First-principles data

ScCo2ZnGe2 (P-3m1) / GGA-PBEsol / unit cell volume 84.06 Å³ / number of atoms in the cell 6 / volume per atom 14.01 Å³
In4GaYN6 (Cm) / GFN1-xTB (tight binding) / unit cell volume 323.6 Å³ / number of formula units Z 2 / volume per atom 13.48 Å³
molybdic oxide (Cmcm) / r²SCAN+U / unit cell volume (Z = 8) 446.1 Å³
rock salt lead(II) selenide (Fm-3m) / GGA-PBE / unit cell volume (8 atoms) 240.2 Å³
CaTi2ZrO6 (Fm-3m) / SevenNet-l3i5 (machine-learned potential) / unit cell volume (Z = 4) 467.7 Å³ / volume per atom 11.69 Å³
ZnHgGe2P2As2 (P1) / r²SCAN / unit cell volume (8 atoms) 179.9 Å³
Bi3S4 (C2/m) / rev-vdW-DF2 / unit cell volume 366.6 Å³ / number of formula units Z 2
Be12SiB6 (P3m1) / GGA-PBEsol / unit cell volume 149.2 Å³ / number of formula units Z 1 / volume per atom 7.850 Å³
Sr2AlBiO6 (P4/mmm) / SevenNet-l3i5 (machine-learned potential) / unit cell volume 134.7 Å³ / number of atoms in the cell 10
Na4MoN2SO (P1) / GGA-PBEsol / unit cell volume (18 atoms) 314.0 Å³ / volume per atom 17.44 Å³
Mg2InAlTe4 (I-42m) / r²SCAN+rVV10 / unit cell volume 511.5 Å³ / number of formula units Z 2 / volume per atom 31.97 Å³
Sc3CrO6 (R-3) / r²SCAN+rVV10 / unit cell volume (hexagonal axes) 675.6 Å³ / number of formula units Z 6
Ti2CuAg3 (P-6m2) / optB88-vdW / unit cell volume (6 atoms) 97.34 Å³ / volume per atom 16.22 Å³
strontium hafnate (P4mm) / r²SCAN+rVV10 (remark: doubtful) / unit cell volume 68.75 Å³ / number of formula units Z 1
RuNi3SiGe (P-6m2) / GGA-PBEsol / unit cell volume 71.03 Å³ / number of atoms in the cell 6
Y4Zn3In (Im-3m) / r²SCAN / unit cell volume (Z = 2) 380.5 Å³
Sr4SnTe5 (I4/mmm) / MACE-MPA-0 (machine-learned potential) / unit cell volume 739.9 Å³ / number of atoms in the cell 20 / volume per atom 36.99 Å³
C10H10AuN2S8 (P-1) / r²SCAN+D3(BJ) / unit cell volume 815.4 Å³ / number of formula units Z 2 / volume per atom 13.15 Å³
fluorite-type nickel disilicide / PET-OMat-S (machine-learned potential) / unit cell volume 160.0 Å³ / number of atoms in the cell 12 / volume per atom 13.34 Å³
Cu2NiTeO5 (P-1) / r²SCAN+U / unit cell volume (Z = 2) 219.2 Å³
Ge3Si5 (Amm2) / PET-MAD-S 1.6 (machine-learned potential) / unit cell volume 337.1 Å³ / number of atoms in the cell 16
KCuIn2Se4 (I-42m) / r²SCAN / unit cell volume 472.1 Å³ / number of atoms in the cell 16
CeCu3Al4O12 (Im-3) / r²SCAN / unit cell volume (40 atoms) 365.6 Å³
V9Fe4B2 (Cmmm) / r²SCAN / unit cell volume (30 atoms) 352.5 Å³